Calculated properties

Cu₂GaZr [P6₃/mmc] | r2SCAN with the coupling to phonons | r2SCAN electronic specific heat coefficient γ, including any spin-orbit correction 6.10 mJ/(mol K²)
CrMnO₆Y₂ [P2₁/c], at 600 kelvin | r2SCAN+U | third-order force as a percentage of the second-order force for classical thermal displacements 19 | 100 × τ_4ph⁻¹/τ_total⁻¹ for heat-carrying modes 9 | percent of lattice heat conduction due to interband phonon tunneling 18
Mo₃NRh₂ [P4₁32] | r²SCAN | C_abs/V of a small sphere in water (400–700 nm) 7.7 μm²/μm³ | C_abs/V of a small sphere in water (700–1350 nm) 2.6 μm²/μm³
Sc4Pd3Al [P4/mmm] | r²SCAN (remark: metallic, and in good metals electrons carry most of the heat) | bulk/shear modulus ratio 2.60 | P-wave velocity VP 5.18 km s⁻¹ | transverse elastic wave velocity vt 2.61 km s⁻¹ | average acoustic velocity 2.93 km s⁻¹ | Debye characteristic temperature 331 K | minimum lattice thermal conductivity 0.83 W m⁻¹ K⁻¹
Sb₃Se₈V [R3̄m] | r2SCAN+rVV10 | site-resolved magnetic moment (V) 1.73 Bohr magnetons
Ge₂Ta [I4/mmm] | r²SCAN | number of electrons in occupied 5d states per Ta atom 4.2 | EF-referenced center of mass of the occupied Ta 5d partial DOS -2.29 eV | number of electrons in occupied 4s states per Ge atom 1.4 | EF-referenced center of mass of the occupied Ge 4s partial DOS -8.35 eV | number of electrons in occupied 4p states per Ge atom 2.7 | EF-referenced center of mass of the occupied Ge 4p partial DOS -3.63 eV
AuLaPb [P6₃mc] | PET-OMAD-S (machine-learned potential) | isotropic shear modulus μ (Hill approximation) 25.63 GPa | Young's modulus E in the Hill approximation 67.51 GPa | single-crystal elastic constant C11 107.2 GPa | single-crystal elastic constant C12 72.41 GPa | single-crystal elastic constant C13 39.25 GPa | single-crystal elastic constant C33 68.59 GPa
Te-Si-As glass (17 at.% Si and 11 at.% As, balance Te) | a learned potential | specific mass 4.903 g cm⁻³ | atomic number density 28.150 atoms/nm³ | mean coordination number ⟨r⟩ 2.554
YCu3Zn2 [Cmmm] | r²SCAN | bare conduction-electron plasma energy Ep 6.02 eV | minimum unscreened ħω_p over polarizations 5.56 eV | lowest-energy plasmon 12.86 eV | LSPR quality factor −ε′/ε″ (λ = 633 nm) 1.8 | total solar absorptance of an opaque surface 27 % | light transmittance τv of a 10 nm layer 49 %
CsRb2PdCl5 [P4/mbm] | r2SCAN+rVV10 | mean atoms-in-molecules (AIM) basin volume for Cs 39.6 Å3 | mean atoms-in-molecules (AIM) basin volume for Rb 26.0 Å3 | mean atoms-in-molecules (AIM) basin volume for Pd 23.1 Å3 | mean atoms-in-molecules (AIM) basin volume for Cl 32.3 Å3
GeO₄Ti [I4̄m2] | r²SCAN | ω_max 846 cm^-1 | zone-center wavenumber νLO of the highest longitudinal mode 846 cm^-1 | phonon band centre 423 cm^-1 | Debye temperature ΘD based on the mean phonon frequency ⟨ω⟩ 812 K | maximum phonon gap 10 cm^-1 | zero-point energy (ZPE) 78.7 meV/atom
MnHfCl6 [R-3] | r2SCAN+U+rVV10 | largest sphere-integrated spin magnetic moment 4.49 Bohr magnetons